DFT results

Formula, Symmetry, Theory, Remark, Result
AuCu3Zn4, P4/mmm, PET-OMat-S (machine-learned potential), -, elastic constant C44 63.22 GPa; Poisson's ratio (Hill average) 0.387; longitudinal speed of sound in a polycrystal 3.892 km/s; transverse speed of sound in a polycrystal 1.674 km/s; elastic Debye temperature 234.7 K
Ti3Rh, Fm-3m, HSE12s, not the ground state, lowest optical phonon at the zone centre (negative if imaginary) 179.0 cm⁻¹
La2Ni3RhSi4, P-4m2, r2SCAN, -, bulk modulus 133 GPa
Ti9In2GaN3, P-3m1, PBEsol+DMFT, -, calculated band gap 0.00 eV
zirconium ditelluride (ZrTe2), C2/m, r2SCAN+rVV10, -, field gradient Vzz (Zr) 7.85 ×10²¹ V/m²; field gradient's asymmetry (Zr) 0.60; quadrupole coupling size (Zr) 33.4 MHz; highest NQR line (Zr) 9.44 MHz
PbAcCu2F8, I-4, r2SCAN+U, -, nearest neighbours (Cu–F) 1.98 Å; nearest neighbours (Ac–F) 2.48 Å; nearest neighbours (Pb–F) 2.51 Å
Pb4MgTi2WO12, I4/mmm, r2SCAN, -, mean Bader charge (Pb) 1.46 e; mean Bader charge (Mg) 1.77 e; mean Bader charge (Ti) 2.33 e; mean Bader charge (W) 3.12 e; mean Bader charge (O) -1.28 e
C6H12MnO14P2, P-1, r2SCAN+U+rVV10, -, Curie Weiss temperature -2.2 K